Simulation summary

With r2SCAN, we obtain for a (111)-oriented RhPt2Sb surface (space group P4/mmm) (RhPt2Sb termination above RhPt2Sb) a half the trace of the surface stress tensor (tensile positive) of 4.4 N/m.
Calculations on a (21-31)-oriented Co3FeZr2 surface (space group R-3m) with r2SCAN yield an E_vac − EF of 3.8 eV.
Calculations on Zn2LaCa2Ge2 (space group R-3m) with r²SCAN+rVV10 yield an occupation n_5d per La atom of 2.4, a barycentre of the filled part of the La 5d band referenced to the Fermi energy of -2.21 eV, an occupation n_4f per La atom of 0.2, a barycentre of the filled part of the La 4f band referenced to the Fermi energy of -1.81 eV, an occupation n_3d per Zn atom of 9.9 and a barycentre of the filled part of the Zn 3d band referenced to the Fermi energy of -7.74 eV.
Calculations on CaNiCu (space group Cm) with r2SCAN yield an elastic tensor component C11 of 119 GPa, an elastic tensor component C12 of 49.8 GPa, an elastic tensor component C13 of 35.0 GPa, an elastic tensor component C22 of 145 GPa, an elastic tensor component C23 of 76.1 GPa and an elastic tensor component C33 of 130 GPa.
Calculations on holes in InOBr (space group Pmmn) with r²SCAN + spin-orbit coupling yield a maximum S²σ/τ at 300 K of 25 ×10¹⁰ W/(m K² s), a maximum S²σ/τ at 600 K of 48 ×10¹⁰ W/(m K² s) and a maximum S²σ/τ at 900 K of 57 ×10¹⁰ W/(m K² s).
Calculations on CrFeSr2O6 (space group P1) with r²SCAN+U yield a hole mass 22° off the ab-plane normal of 2.9 m_e, a hole mass mh at 13 degrees from [1−10] of 6.2 m_e and a hole mass mh at 4 degrees from [11−1] of 17 m_e.
With r2SCAN, we obtain for S on P's site next to a vacancy of P in zinc-blende InP (space group F-43m) a pair binding energy (S_P• + V_P• ⇌ (S_P–V_P)••, isolated defects minus complex) of -0.09 eV.
Calculations on a configurationally random alloy of SrCuTe0.233S0.767F (space group P4/nmm) with HSE06 yield a calculated energy gap of 2.7 eV.
With PBEsol, we obtain for NiPd2 (space group I4/mmm) (no spin) a calculated energy gap of 0.0 eV.
With r²SCAN+rVV10, we obtain for C30H48O (space group P1) a zz component of the O electric-field-gradient tensor in its principal axis system of -18.6 ×10²¹ V/m², a η of the EFG at O of 0.37, a modulus of the oxygen nuclear quadrupole coupling e²Qq/h of 11.5 MHz and a highest nuclear quadrupole resonance frequency of oxygen of 3.36 MHz.
With r²SCAN+U, we obtain for WNaF6 (space group C2/m) an energy above the convex hull of 0.0 meV/atom and a volumetric mass density of 3.95 g/cm^3.
Calculations on In2Sr2Ba (space group P4/mbm) with r2SCAN yield a Bader partial charge averaged over Ba sites of 1.02 e, a Bader partial charge averaged over Sr sites of 1.20 e and a Bader partial charge averaged over In sites of -1.71 e.
With r²SCAN shifted to the HSE06 gap, we obtain for AcY2Li3S6 (space group C2/m) a n∞ of 2.27, an electronic dielectric constant of 5.14, a refractive index n (λ = 589 nm) of 2.37, a Δn (long-wavelength limit) of 0.086, a 589 nm birefringence of 0.100 and an Abbe number of 16.
With r2SCAN, we obtain for orthorhombic barium cerate (space group Pnma) a bulk modulus B of 120 GPa.
Calculations on Cs2Rb3KF6 (space group C2/m) with r2SCAN yield a modulus of the potassium nuclear quadrupole coupling e²Qq/h of 1.20 MHz and a highest nuclear quadrupole resonance frequency of potassium of 0.624 MHz.
Calculations on BeKAs (space group P-6m2) (on the lattice of KBeP) with PET-MAD-S 1.6+D3(BJ) (machine-learned potential) yield a lowest zone-center optical phonon frequency (negative if imaginary) of 119.9 cm^-1.